SrFe₂Se₄O₁₂ (P2/m, monoclinic) by r²SCAN+U => per-atom electron population of the occupied Fe(3d) states 5.6, mean energy of the filled iron 3d states measured from the valence band edge -5.71 eV, per-atom electron population of the occupied Se(4p) states 2.1, mean energy of the filled selenium 4p states measured from the valence band edge -4.68 eV, per-atom electron population of the occupied O(2p) states 5.0, mean energy of the filled oxygen 2p states measured from the valence band edge -2.63 eV
ScBa₂O₃F (I4mm, tetragonal), Cr_Sc by HSE => transition level ε(0/-1) measured from the VBM 4.12 eV, transition level ε(0/-1) measured down from the CBM 0.92 eV